Computed values

## XeIBr (space group No. 14)
r2SCAN meta-GGA results
unit cell volume (12 atoms): 627.1 Å³

## CsIn2Te4 (space group No. 97)
r²SCAN+rVV10 results
volume of the unit cell: 587.7 Å³
number of formula units Z: 2
volume per atom: 41.98 Å³

## PrCuPb (space group No. 194)
r2SCAN meta-GGA results
conventional cell volume: 149.4 Å³
number of formula units Z: 2

## Sr2Ge3Al5 (space group No. 115)
DFT (PBEsol) results
volume of the unit cell (Z = 1): 218.9 Å³

## alpha-Zr
DFT (PBEsol) results
unit cell volume: 44.95 Å³
number of atoms in the cell: 2

## RbOs2Se6 (space group No. 227)
DFT (PBE) results
cell volume V (72 atoms): 2056 Å³

## BaBiBS4 (space group C2/m)
r2SCAN meta-GGA results
unit cell volume (Z = 4): 716.0 Å³

## MgHfOs2C4 (space group No. 99)
DFT (PBE) results
cell volume V (8 atoms): 97.54 Å³

## CrTeO6 (space group No. 99)
DFT (PBEsol) results
unit cell volume (8 atoms): 103.1 Å³

## SmRu2Ge2 (space group No. 139)
DFT (PBE) results
unit cell volume: 183.1 Å³
number of atoms in the cell: 10

## YInN2 (space group No. 166)
PET-OMAD-S (machine-learned potential) results
unit cell volume (hexagonal axes): 160.3 Å³
number of formula units Z: 3

## HfCoPdIn (space group No. 215)
MACE-MPA-0 (machine-learned potential) results
volume of the unit cell (16 atoms): 264.2 Å³